With r²SCAN, we obtain for Mn4ZnS8 in R-3m, rhombohedral a net magnetization of 0.34 μB/atom.
Calculations on Bi3YO6 in R-3, rhombohedral with r²SCAN yield a net magnetization of 0.00 μB/atom.
With r²SCAN, we obtain for Ga3Co8Mn4Ge in R-3m, rhombohedral a net magnetization of 1.13 μB/atom.
Calculations on MnPt in P4/mmm, tetragonal (+2.25% [100] uniaxial strain) with LDA yield a net magnetization of 0.00 μB/atom.